LaCoGa (Pnma)
functional: r²SCAN
electrons per atom (filled shells, La 5d): 2.5
band centre from the Fermi level (filled shells, La 5d): -2.07 eV
electrons per atom (filled shells, La 4f): 0.2
band centre from the Fermi level (filled shells, La 4f): -1.32 eV
electrons per atom (filled shells, Co 3d): 7.8
band centre from the Fermi level (filled shells, Co 3d): -1.91 eV

EuPd₂In₇ (I4/mmm)
functional: r²SCAN
electrons per atom (filled shells, Eu 5d): 2.2
band centre from the Fermi level (filled shells, Eu 5d): -2.65 eV
electrons per atom (filled shells, Eu 4f): 6.8
band centre from the Fermi level (filled shells, Eu 4f): -0.47 eV
electrons per atom (filled shells, Pd 4d): 9.3
band centre from the Fermi level (filled shells, Pd 4d): -3.39 eV

Y₃In₄ (R3̄)
functional: r²SCAN
electrons per atom (filled shells, Y 4d): 2.1
band centre from the Fermi level (filled shells, Y 4d): -1.93 eV
electrons per atom (filled shells, In 5s): 1.2
band centre from the Fermi level (filled shells, In 5s): -5.70 eV
electrons per atom (filled shells, In 5p): 2.1
band centre from the Fermi level (filled shells, In 5p): -2.34 eV

Hf4V2C3S3 (C2/c)
functional: r²SCAN
electrons per atom (filled shells, Hf 5d): 3.0
electrons per atom (filled shells, V 3d): 3.8
band centre from the Fermi level (filled shells, V 3d): -2.50 eV
electrons per atom (filled shells, C 2p): 3.4
band centre from the Fermi level (filled shells, C 2p): -4.00 eV
electrons per atom (filled shells, S 3p): 4.6

La4Co3C5 (C2/m)
functional: r²SCAN
electrons per atom (filled shells, La 5d): 2.0
band centre from the Fermi level (filled shells, La 5d): -2.57 eV
electrons per atom (filled shells, La 4f): 0.2
band centre from the Fermi level (filled shells, La 4f): -1.99 eV
electrons per atom (filled shells, Co 3d): 7.7
band centre from the Fermi level (filled shells, Co 3d): -1.99 eV

Au₃Sb (Pnma)
functional: r²SCAN
electrons per atom (filled shells, Au 5d): 9.7
band centre from the Fermi level (filled shells, Au 5d): -4.57 eV
electrons per atom (filled shells, Sb 5s): 1.9
band centre from the Fermi level (filled shells, Sb 5s): -9.47 eV
electrons per atom (filled shells, Sb 5p): 3.4
band centre from the Fermi level (filled shells, Sb 5p): -3.90 eV

YbPdAl₂ (Cmcm)
functional: r²SCAN
electrons per atom (filled shells, Yb 5d): 1.9
band centre from the Fermi level (filled shells, Yb 5d): -3.25 eV
electrons per atom (filled shells, Yb 4f): 13.7
band centre from the Fermi level (filled shells, Yb 4f): -0.28 eV
electrons per atom (filled shells, Pd 4d): 9.3
band centre from the Fermi level (filled shells, Pd 4d): -4.03 eV

Rb₆MgBr₈ (Fm3̄m)
functional: r²SCAN+rVV10
electrons per atom (filled shells, Rb 4p): 6.0
band centre from the valence band top (filled shells, Rb 4p): -8.90 eV
electrons per atom (filled shells, Br 4p): 5.8
band centre from the valence band top (filled shells, Br 4p): -0.65 eV

Ra(OH)Cl (Pnma)
functional: r²SCAN
electrons per atom (filled shells, O 2p): 5.3
band centre from the valence band top (filled shells, O 2p): -1.36 eV
electrons per atom (filled shells, H 1s): 0.3
band centre from the valence band top (filled shells, H 1s): -4.25 eV
electrons per atom (filled shells, Cl 3p): 5.8
band centre from the valence band top (filled shells, Cl 3p): -1.35 eV

C12H22B12Cl12N4 (P-1)
functional: r²SCAN+rVV10
electrons per atom (filled shells, N 2p): 3.1
band centre from the valence band top (filled shells, N 2p): -5.84 eV
electrons per atom (filled shells, Cl 3p): 5.3
band centre from the valence band top (filled shells, Cl 3p): -2.37 eV

ZnGaAlF₆ (P312)
functional: r²SCAN
electrons per atom (filled shells, Zn 3d): 10
band centre from the valence band top (filled shells, Zn 3d): -4.27 eV
electrons per atom (filled shells, Ga 4s): 1.9
band centre from the valence band top (filled shells, Ga 4s): -1.18 eV
electrons per atom (filled shells, Ga 4p): 0.4
band centre from the valence band top (filled shells, Ga 4p): -4.25 eV

MnTiO₄ (P2/c)
functional: r²SCAN+U
electrons per atom (filled shells, Mn 3d): 4.7
band centre from the valence band top (filled shells, Mn 3d): -4.07 eV
electrons per atom (filled shells, Ti 3d): 1.8
band centre from the valence band top (filled shells, Ti 3d): -3.44 eV
electrons per atom (filled shells, O 2p): 4.9
band centre from the valence band top (filled shells, O 2p): -2.83 eV

Ca₂Au₄Zn₅ (Fmmm)
functional: r²SCAN
electrons per atom (filled shells, Au 5d): 9.8
band centre from the Fermi level (filled shells, Au 5d): -4.91 eV
electrons per atom (filled shells, Zn 3d): 10
band centre from the Fermi level (filled shells, Zn 3d): -7.59 eV

Nd₄Si₂O₇S₃ (I4₁/amd)
functional: r²SCAN
electrons per atom (filled shells, Nd 5d): 1.4
band centre from the valence band top (filled shells, Nd 5d): -3.57 eV
electrons per atom (filled shells, Si 3p): 0.9
band centre from the valence band top (filled shells, Si 3p): -5.92 eV
electrons per atom (filled shells, O 2p): 5.0
band centre from the valence band top (filled shells, O 2p): -4.30 eV

C₁₁H₁₁Fe₂NO₇S₂ (P1̄)
functional: r²SCAN+rVV10
electrons per atom (filled shells, N 2p): 3.5
band centre from the valence band top (filled shells, N 2p): -4.27 eV
electrons per atom (filled shells, H 1s): 0.7
band centre from the valence band top (filled shells, H 1s): -5.47 eV
electrons per atom (filled shells, Fe 3d): 6.9
band centre from the valence band top (filled shells, Fe 3d): -1.96 eV

yttrium monosilicate (P2₁/c)
functional: r²SCAN
electrons per atom (filled shells, Y 4d): 1.1
band centre from the valence band top (filled shells, Y 4d): -2.56 eV
electrons per atom (filled shells, Si 3p): 0.9
band centre from the valence band top (filled shells, Si 3p): -3.89 eV
electrons per atom (filled shells, O 2p): 5.0
band centre from the valence band top (filled shells, O 2p): -2.14 eV